DFT results

According to rVV10, Al2Mg2S2Se3 (space group P-3m1) has a cell volume V of 203.7 Å³ and a number of atoms in the cell of 9.